Simulation summary

According to PBEsol, a (001)-oriented surface of tetragonal chromium monosilicide (CrSi) [P4/nmm] (slab thickness = 10.3 Å) has a γ_surf of 3.87 J/m². At the r²SCAN level, Ca4Ag3Au2 [P-3m1] shows a CIELAB lightness L* of 83, a colour parameter a* of 4, a CIELAB yellow-blue coordinate b* of -1 and a chroma (C*_ab) of 4. According to r²SCAN, orthorhombic Sc₄HfAs₅ [Immm] has an unscreened free-carrier plasma energy ħω_p of 3.46 eV, a lowest unscreened intraband plasma energy over electric-field directions of 2.89 eV, a first (lowest) plasmon energy of 17.78 eV, a solar energy absorption of an opaque layer of 58 %, a visible transmittance T_vis at a film thickness of 10 nm of 32 % and an energy width ΔE of the hyperbolic window of 0.00 eV. At the r²SCAN level, tetragonal Zr₄Cu₃P₈ [P4̄m2] shows an intraband plasma frequency of 4.50 eV, a v_F,rms of 6.86 ×10⁵ m/s, a ρ_0 × λ of 17.7 ×10⁻¹⁶ Ω m², a minimum plasma frequency of 1.84 eV, a max. plasma freq. of 5.36 eV and a ρ_0λ along the best axis of 12.4 ×10⁻¹⁶ Ω m². According to r²SCAN, a (112)-oriented surface of tetragonal strontium disulfide (SrS₂) [I4/mcm] (terminated by half a layer of Sr₂S₂, with S beneath, from the bulk band edges) has a surface IP of 3.83 eV. According to r²SCAN+rVV10, Ca2SnS4 [Cmmm] has a C44 of 25.5 GPa, a C55 of 39.8 GPa and a C66 of 24.3 GPa. At the r²SCAN+rVV10 level, monoclinic AgSeO₄ [P2₁/c] shows an energy above the hull (EAH) of 60 meV per atom, an atomisation energy per atom of 3.35 eV atom⁻¹ and a ρ of 5.42 g/cm³. According to HSE06, LiSr3IrO6 [C2/c] has a computed energy gap of 1.58 eV.